1. La2MoO6 (No. 142): derived from AMSET without the carriers' screening of phonons (r2SCAN's bands fitted to HSE06's, with spin-orbit coupling), and from the phonons' Boltzmann equation (r2SCAN) maximum n-type thermoelectric figure of merit at 900 K (κL scaled from 300 K) 0.060
2. YSc3S6 (No. 11): derived from AMSET without the carriers' screening of phonons (r2SCAN's bands fitted to HSE06's, with spin-orbit coupling), and from the phonons' Boltzmann equation (r2SCAN+rVV10) maximum n-type thermoelectric figure of merit at 900 K (κL scaled from 300 K) 0.231